GGA-PBEsol gives BSb [P42/mnm] a unit cell volume of 150.3 Å³ and a number of atoms in the cell of 8. r²SCAN gives TmLuOs [Pnma] a unit-cell volume of 266.9 Å³, a number of formula units Z of 4 and a volume per atom of 22.24 Å³. r²SCAN predicts that BaRhPdSi2 [I-4m2] has a unit cell volume of 212.2 Å³, a number of atoms in the cell of 10 and a volume per atom of 21.22 Å³. r²SCAN gives Cd3Hg2Se3Te2 [Cm] a cell volume (20 atoms) of 628.9 Å³ and a volume per atom of 31.45 Å³. GGA-PBEsol gives Zn2HgSTe2 [Imm2] a unit cell volume (12 atoms) of 322.2 Å³. GGA-PBE gives L10 TiGa [P4/mmm] a unit cell volume of 31.54 Å³ and a number of formula units Z of 1. r²SCAN+rVV10 predicts that HgZnS2 [I-42d] has a cell volume of 354.9 Å³, a number of atoms in the cell of 16 and a volume per atom of 22.18 Å³. r²SCAN gives galena (PbS) [Fm-3m] a volume of the conventional unit cell of 213.2 Å³, a number of atoms in the cell of 8 and a volume per atom of 26.66 Å³. RPBE gives MAX-phase Ti2GeC a volume of the unit cell of 109.8 Å³ and a number of formula units Z of 2. vdW-DF2 gives W2Mo4AlGa [Pmmm] a conventional cell volume of 130.7 Å³ and a number of formula units Z of 1. BLYP predicts that Cr23C6 [Fm-3m] has a unit cell volume of 1213 Å³ and a number of formula units Z of 4. r²SCAN+U predicts that LiMn2O2(PO4) [P-1] has a cell volume (20 atoms) of 204.2 Å³. r²SCAN+rVV10 gives ordered Hg0.5Cd0.5Te [R3m] a volume of the unit cell (hexagonal axes, 12 atoms) of 416.0 Å³. PET-OMat-S (machine-learned potential) gives Mg14CuMnO16 [P4/mmm] a volume of the unit cell of 312.8 Å³ and a number of formula units Z of 1. MACE-MPA-0 (machine-learned potential) predicts that MgHg2S3 [Cc] has a conventional cell volume (24 atoms) of 617.8 Å³. r²SCAN predicts that CsIr2Al9 [P4/mbm] has a volume of the unit cell of 527.0 Å³ and a number of atoms in the cell of 24.